Computed values

GAM predicts that MgHF (P4/nmm) has a cell volume V (6 atoms) of 59.64 Å³ and a volume per atom of 9.940 Å³.
MACE-MPA-0 (machine-learned potential) gives Ce2MnN2Cl2 (No. 139) a cell volume V of 242.0 Å³ and a number of formula units Z of 2.
DFT-PBEsol predicts that Fe2Co3Pt2Ni (No. 38) has a cell volume V (Z = 2) of 191.0 Å³ and a volume per atom of 11.94 Å³.
DFT-HSE06 predicts that ZnGeAsP (No. 24) has a cell volume V (Z = 4) of 342.2 Å³ and a volume per atom of 21.39 Å³.
DFT-PBE predicts that LuNiP (P-6m2) has a cell volume V (Z = 1) of 48.72 Å³ and a volume per atom of 16.24 Å³.
DFT-PBEsol predicts that SrCd2GeSi (No. 42) has a cell volume V (Z = 4) of 450.2 Å³.
DFT-PBEsol predicts that Hg4Se3S (No. 215) has a cell volume V (8 atoms) of 224.9 Å³.
r2SCAN+rVV10 predicts that Sr5Ta4O15 (No. 164) has a cell volume V of 316.6 Å³ and a number of atoms in the cell of 24.
r2SCAN+rVV10 predicts that NaTl2CoCl6 (No. 225) has a cell volume V (Z = 4) of 943.2 Å³.
r2SCANh gives CaScPO (Pmma) a cell volume V of 158.1 Å³, a number of atoms in the cell of 8 and a volume per atom of 19.76 Å³.
DFT-r2SCAN predicts that Zr3Ni4Si4 (No. 71) has a cell volume V (22 atoms) of 311.3 Å³.
BLYP gives IrPdNi2Si4 (No. 6) a cell volume V (8 atoms) of 116.2 Å³ and a volume per atom of 14.53 Å³.
DFT-r2SCAN predicts that MgPtNiZn (No. 119) has a cell volume V (Z = 2) of 109.4 Å³.
PET-OMAD-S+D3(BJ) (machine-learned potential) predicts that NaTaS3 (No. 161) has a cell volume V (hexagonal axes, Z = 6) of 601.6 Å³.
r2SCAN+rVV10 predicts that SrTi(PO4)2 (C2/c) has a cell volume V (Z = 4) of 612.0 Å³.
DFT-r2SCAN predicts that InHf5N4 (C2/m) has a cell volume V (20 atoms) of 282.2 Å³ and a volume per atom of 14.11 Å³.
DFT-r2SCAN predicts that InTiN2 (No. 143) has a cell volume V (Z = 20) of 1026 Å³.
r2SCAN+rVV10 gives Cs3Au5Te4 (No. 12) a cell volume V (Z = 2) of 896.9 Å³ and a volume per atom of 37.37 Å³.
r2SCAN+D3(BJ) gives CaS2 (No. 164) a cell volume V of 69.74 Å³ and a number of atoms in the cell of 3.
DFT-r2SCAN predicts that AcCo2Ni3 (No. 51) has a cell volume V of 181.1 Å³, a number of formula units Z of 2 and a volume per atom of 15.09 Å³.
HSE06+D3 predicts that B2Se2ClF (No. 38) has a cell volume V of 592.0 Å³ and a number of formula units Z of 4.
rev-vdW-DF2 predicts that CoB (No. 63) has a cell volume V (8 atoms) of 62.05 Å³.
DFT-r2SCAN predicts that LaAgMo2O8 (No. 82) has a cell volume V (24 atoms) of 334.4 Å³ and a volume per atom of 13.93 Å³.
DFT-r2SCAN predicts that Ag4ScSn3Te8 (No. 166) has a cell volume V (hexagonal axes, Z = 3) of 1321 Å³.
DFT-r2SCAN gives HfNb3 (No. 63) a cell volume V of 304.3 Å³, a number of atoms in the cell of 16 and a volume per atom of 19.02 Å³.
DFT-HSE06 predicts that In2Ga5N6Sb (No. 160) has a cell volume V (hexagonal axes) of 620.6 Å³, a number of formula units Z of 3 and a volume per atom of 14.78 Å³.
DFT-HSE06 predicts that Ba7MgW8N24 (No. 1) has a cell volume V of 665.6 Å³ and a number of formula units Z of 1.
r2SCAN+rVV10 predicts that NaSn3Se4 (No. 65) has a cell volume V (16 atoms) of 407.5 Å³ and a volume per atom of 25.47 Å³.
EAM (force field) gives TiCuAl6 (No. 123) a cell volume V (Z = 1) of 130.0 Å³ and a volume per atom of 16.26 Å³.
DFT (LDA) predicts that SnGe3S2Te2 (Pm) has a cell volume V of 188.3 Å³ and a number of formula units Z of 1.
r2SCAN+rVV10 predicts that Tl3Ce2YS6 (No. 12) has a cell volume V of 656.2 Å³, a number of atoms in the cell of 24 and a volume per atom of 27.34 Å³.
r2SCAN+U+rVV10 predicts that Sn2VO3 (No. 2) has a cell volume V (24 atoms) of 387.6 Å³.